Simulation summary

With r2SCAN meta-GGA, we obtain for MnNi3Al2 [P-3m1] a states at the Fermi level per eV per atom of its element (Mn 3d) of 0.40, a states at the Fermi level per eV per atom of its element (Ni 3d) of 0.60 and a states at the Fermi level per eV per atom of its element (Al 3p) of 0.29.

With r2SCAN meta-GGA, we obtain for Tl2TiW3O12 [R-3m] an electron mass (in the ab plane) of 0.93 m_e and an electron mass (along c) of 10 m_e.

With vdW-DF2, we obtain for HfTaNbWC4 [Cm] a formation energy of -0.51 eV/atom.

Calculations on SrAgIn2Sn [I4mm] with SevenNet-0 (machine-learned potential) yield an elastic constant C44 of 5.42 GPa, a Poisson's ratio (Hill average) of 0.416, a longitudinal speed of sound in a polycrystal of 2.713 km/s, a transverse speed of sound in a polycrystal of 1.030 km/s and an elastic Debye temperature of 114.4 K.

Calculations on ZnCrP2O7 [P-1] with r²SCAN+U yield a mean field temperature of 20 K and a Curie Weiss temperature of -8.4 K.

With r2SCAN meta-GGA, we obtain for Y6C2NS3 [C2/m] a reflectance (450 nm) of 25 %, a reflectance (550 nm) of 27 %, a reflectance (633 nm) of 27 % and a reflectance (650 nm) of 27 %.

Calculations on KLi4Cu3F12 [Im-3] with r2SCAN meta-GGA yield a reflectance (450 nm) of 7 %, a reflectance (550 nm) of 10 %, a reflectance (633 nm) of 8 % and a reflectance (650 nm) of 8 %.

With r2SCAN meta-GGA, we obtain for CuSnSbS4 [Imma] (at 300 K) a frequency below which heat is carried in 100 nm grains (50%) of 43 cm-1 and a frequency below which heat is carried in 100 nm grains (90%) of 134 cm-1.

Calculations on bixbyite In2O3 [Ia-3] (+2.4% biaxial strain in the (001) plane) with DFT (PBEsol) (remark: doubtful) yield a static dielectric constant of 12.1.

Calculations on HfZrSi2C4 [P3m1] (+3% biaxial strain in the (0001) plane) with r2SCAN meta-GGA yield a volume of 13.8 Å³/atom.

Calculations on Zr2TiPd4Sb4 [I-42m] with HSE06 hybrid DFT yield a theoretical band gap of 0.77 eV.

With r²SCAN with HSE06 band edges, we obtain for Pr_Mg in clinoenstatite (magnesium metasilicate) (site 4e at 0.24 0.01 0.46) an emission width at 300 K (hole capture at charge 0) of 0.68 eV.

With r²SCAN+rVV10, we obtain for CsSb2Cl7 [P-1] a theoretical least direct gap of 3.63 eV and a theoretical band gap with spin-orbit coupling of 3.47 eV.

With r²SCAN shifted to the HSE06 gap, we obtain for Ca4HfN4 [P-1] a refractive index at 589 nm (at 44° from a) of 2.42, a refractive index at 589 nm (at 47° from a) of 2.46 and a refractive index at 589 nm (at 45° from c) of 2.48.

With evGW0@r²SCAN, we obtain for Mg2CdZnO4 [P-4m2] (at 6 GPa) a theoretical band gap of 3.60 eV.

With r²SCAN+SOC, we obtain for NaLi2Sc3S6 [C2/m] a valence spin splitting of 0.00 meV, a valence spin splitting coefficient α of 0.00 eV Å, a conduction spin splitting of 0.00 meV and a conduction spin splitting coefficient α of 0.00 eV Å.